First-principles data

Compound	Symmetry	Case	Functional	Remark	Result	experiment
strontium orthogermanate	Fddd, no. 70	chlorine replacing oxygen (ClO)	r2SCAN with HSE06 band edges	-	emission FWHM at 300 K for hole capture in charge state -1 0.71 eV	-
ordered In0.4Sc0.4Al0.2N	R3m, no. 160	-	DFT (r2SCAN)	-	lowest Γ-point phonon frequency excluding acoustic modes (imaginary reported as negative) 95.23 cm⁻¹	-
Ag2Zn5Al	Pbam, no. 55	-	DFT (PBEsol)	-	density of states within about 0.4 eV of the Fermi energy 0.276 states/eV per atom; ΔE relative to I4/mmm -3.21 meV per atom	-
V5Se4	C2/m	at 600 K	DFT (r2SCAN)	-	median heat-carrier MFP 18 nm; median velocity of the phonons responsible for heat conduction 2.6 km s⁻¹; τ_median of heat-conducting phonons 7.0 ps	-
hexagonal Mn3Ge	-	+2.4% biaxial strain in the (0001) plane	r2SCAN-L	-	magnetization M 2.44 μ_B/atom	unstrained Mn3Ge (D0_22, I4/mmm): saturation moment per atom 0.23 μB (298 K, composition Mn3.4Ge)
paraelectric SbSI	Pnma	neutral Cu interstitial, 24-atom cell, from the pure elements	HSE06+D3(BJ)	doubtful: it includes the strain energy of another functional's geometry	ΔEf 1.27 eV	-
LaZnAs	P3m1, no. 156	on the lattice of LaAuAs	vdW-DF-C09	-	calculated band gap 0.00 eV	-
KAg2SbS4	I-42m, no. 121	-	r2SCAN and r2SCAN+rVV10	signs depend on the cell's orientation	clamped-ion electro-optic coefficient r41 2.79 pm/V; clamped-ion electro-optic coefficient r63 2.25 pm/V	-